Simulation summary

| compound | symmetry | theory | result |
|---|---|---|---|
| Zn$_{2}$NCl | P3m1 | PBEsol | unit cell volume (4 atoms) 65.94 Å³; volume per atom 16.49 Å³ |
| Ta2Mn | I4/mcm | r2SCAN | unit cell volume (Z = 4) 193.7 Å³ |